First-principles data

DFT-r2SCAN run on Rb3ZnH5 in I4/mcm finished: elastic stiffness C11 = 25.3 GPa, elastic stiffness C12 = 9.1 GPa, elastic stiffness C13 = 10.3 GPa, elastic stiffness C33 = 34.0 GPa, elastic stiffness C44 = 12.0 GPa, elastic stiffness C66 = 12.0 GPa
DFT-r2SCAN run on antiferroelectric KCN finished: elastic stiffness C44 = 2.9 GPa, elastic stiffness C55 = 4.1 GPa, elastic stiffness C66 = 4.6 GPa
DFT-r2SCAN run on Gd2ZnO4 in C2/m finished: elastic stiffness C11 = 232 GPa, elastic stiffness C12 = 105 GPa, elastic stiffness C13 = 91.9 GPa, elastic stiffness C22 = 176 GPa, elastic stiffness C23 = 82.5 GPa, elastic stiffness C33 = 219 GPa
DFT-r2SCAN run on half-Heusler YPdSb finished: elastic stiffness C11 = 154 GPa, elastic stiffness C12 = 66.4 GPa, elastic stiffness C44 = 50.3 GPa
DFT-r2SCAN run on ZnMn4S8 in F-43m finished: elastic stiffness C11 = 86.3 GPa, elastic stiffness C12 = 52.3 GPa, elastic stiffness C44 = 39.8 GPa
r2SCAN+rVV10 run on MnSbS2Cl in Pnma finished: elastic stiffness C44 = 33.5 GPa, elastic stiffness C55 = 26.0 GPa, elastic stiffness C66 = 27.8 GPa
r2SCAN+U run on Sr7Mn4O15 in P21/c finished: elastic stiffness C44 = 55.6 GPa, elastic stiffness C55 = 70.5 GPa, elastic stiffness C66 = 69.4 GPa, elastic stiffness C15 = -13.9 GPa, elastic stiffness C25 = -1.3 GPa, elastic stiffness C35 = -23.1 GPa
r2SCAN+rVV10 run on RbGeTaS5 in P-1 finished: elastic stiffness C11 = 91.2 GPa, elastic stiffness C12 = 6.0 GPa, elastic stiffness C13 = 14.4 GPa, elastic stiffness C22 = 31.1 GPa, elastic stiffness C23 = 19.9 GPa, elastic stiffness C33 = 50.7 GPa
r2SCAN+U run on V7(PO4)6 in P-1 finished: elastic stiffness C45 = -4.8 GPa, elastic stiffness C46 = -4.7 GPa, elastic stiffness C56 = 2.7 GPa
DFT-r2SCAN run on Bi3O2(PO4)2 in P-1 finished: elastic stiffness C11 = 114 GPa, elastic stiffness C12 = 44.0 GPa, elastic stiffness C13 = 41.4 GPa, elastic stiffness C22 = 99.8 GPa, elastic stiffness C23 = 47.3 GPa, elastic stiffness C33 = 174 GPa
DFT-r2SCAN run on Ag4As in I4/m finished: elastic stiffness C16 = -7.4 GPa
DFT-r2SCAN run on TaCrP4 in Cm finished: elastic stiffness C44 = 122 GPa, elastic stiffness C55 = 113 GPa, elastic stiffness C66 = 98.1 GPa, elastic stiffness C15 = -0.4 GPa, elastic stiffness C25 = 5.2 GPa, elastic stiffness C35 = -0.5 GPa
DFT-r2SCAN run on Cr5GeB2 in I4/mcm finished: elastic stiffness C11 = 360 GPa, elastic stiffness C12 = 88.7 GPa, elastic stiffness C13 = 57.5 GPa, elastic stiffness C33 = 278 GPa, elastic stiffness C44 = 146 GPa, elastic stiffness C66 = 142 GPa
DFT-r2SCAN run on Pd3Pt3In2 in Pmmm finished: elastic stiffness C44 = 65.9 GPa, elastic stiffness C55 = 73.7 GPa, elastic stiffness C66 = 85.4 GPa
r2SCAN+rVV10 run on C20H30MnN16O4S2 in P-1 finished: elastic stiffness C11 = 17.2 GPa, elastic stiffness C12 = 11.5 GPa, elastic stiffness C13 = 12.1 GPa, elastic stiffness C22 = 21.1 GPa, elastic stiffness C23 = 13.0 GPa, elastic stiffness C33 = 28.7 GPa
r2SCAN+rVV10 run on C14H16N2S in P-1 finished: elastic stiffness C44 = 9.5 GPa, elastic stiffness C55 = 9.1 GPa, elastic stiffness C66 = 6.3 GPa, elastic stiffness C14 = -1.1 GPa, elastic stiffness C15 = -1.0 GPa, elastic stiffness C16 = -0.7 GPa
DFT-r2SCAN run on Sc6RhGa5 in Cmmm finished: elastic stiffness C11 = 167 GPa, elastic stiffness C12 = 28.0 GPa, elastic stiffness C13 = 82.4 GPa, elastic stiffness C22 = 173 GPa, elastic stiffness C23 = 75.9 GPa, elastic stiffness C33 = 116 GPa
DFT-r2SCAN run on Zr2Ni3PdIn2 in P-4m2 finished: elastic stiffness C11 = 229 GPa, elastic stiffness C12 = 98.6 GPa, elastic stiffness C13 = 132 GPa, elastic stiffness C33 = 195 GPa, elastic stiffness C44 = 65.3 GPa, elastic stiffness C66 = 36.3 GPa
r2SCAN+rVV10 run on C8H20Cu3N2O14P4 in P-1 finished: elastic stiffness C11 = 40.3 GPa, elastic stiffness C12 = 23.0 GPa, elastic stiffness C13 = 26.0 GPa, elastic stiffness C22 = 119 GPa, elastic stiffness C23 = 24.8 GPa, elastic stiffness C33 = 49.8 GPa
DFT-r2SCAN run on Mg3Ni6Si2 in Im-3m finished: elastic stiffness C11 = 181 GPa, elastic stiffness C12 = 77.0 GPa, elastic stiffness C44 = 95.7 GPa
DFT-r2SCAN run on LiBa2B5O10 in P21/m finished: elastic stiffness C46 = -0.5 GPa
DFT-r2SCAN run on ordered BaGa0.5Al1.5 in Pmm2 finished: elastic stiffness C44 = 24.0 GPa, elastic stiffness C55 = 32.5 GPa, elastic stiffness C66 = 24.2 GPa
DFT-r2SCAN run on V3GeC in Cmcm finished: elastic stiffness C11 = 342 GPa, elastic stiffness C12 = 165 GPa, elastic stiffness C13 = 146 GPa, elastic stiffness C22 = 256 GPa, elastic stiffness C23 = 146 GPa, elastic stiffness C33 = 432 GPa
DFT-r2SCAN run on Ca2NiCu2 in Immm finished: elastic stiffness C44 = 17.7 GPa, elastic stiffness C55 = 14.6 GPa, elastic stiffness C66 = 48.0 GPa
DFT-r2SCAN run on YPd6Sb4 in P-6m2 finished: elastic stiffness C11 = 156 GPa, elastic stiffness C12 = 113 GPa, elastic stiffness C13 = 98.1 GPa, elastic stiffness C33 = 170 GPa, elastic stiffness C44 = 24.7 GPa
DFT-r2SCAN run on YScAg2 in Fm-3m finished: elastic stiffness C11 = 110 GPa, elastic stiffness C12 = 63.8 GPa, elastic stiffness C44 = 29.7 GPa
r2SCAN+rVV10 run on Cu2Te in C2/m finished: elastic stiffness C11 = 132 GPa, elastic stiffness C12 = 46.8 GPa, elastic stiffness C13 = 12.9 GPa, elastic stiffness C22 = 95.6 GPa, elastic stiffness C23 = 21.1 GPa, elastic stiffness C33 = 39.6 GPa
DFT-r2SCAN run on Fe2RhAl4 in P2/m finished: elastic stiffness C11 = 291 GPa, elastic stiffness C12 = 43.9 GPa, elastic stiffness C13 = 82.1 GPa, elastic stiffness C22 = 273 GPa, elastic stiffness C23 = 57.5 GPa, elastic stiffness C33 = 264 GPa
DFT-r2SCAN run on CaZn2GaSi in I-4m2 finished: elastic stiffness C11 = 104 GPa, elastic stiffness C12 = 47.6 GPa, elastic stiffness C13 = 45.2 GPa, elastic stiffness C33 = 145 GPa, elastic stiffness C44 = 32.2 GPa, elastic stiffness C66 = 43.8 GPa
DFT-r2SCAN run on SrLa5Mg6 in Immm finished: elastic stiffness C44 = 32.9 GPa, elastic stiffness C55 = 8.5 GPa, elastic stiffness C66 = 33.3 GPa
DFT-r2SCAN run on Mn2NiGaN in P4/mmm finished: elastic stiffness C11 = 261 GPa, elastic stiffness C12 = 81.5 GPa, elastic stiffness C13 = 86.1 GPa, elastic stiffness C33 = 273 GPa, elastic stiffness C44 = 45.8 GPa, elastic stiffness C66 = 62.1 GPa
DFT-r2SCAN run on La2MgCo2 in Cmmm finished: elastic stiffness C11 = 75.7 GPa, elastic stiffness C12 = 30.5 GPa, elastic stiffness C13 = 39.3 GPa, elastic stiffness C22 = 47.9 GPa, elastic stiffness C23 = 34.3 GPa, elastic stiffness C33 = 77.1 GPa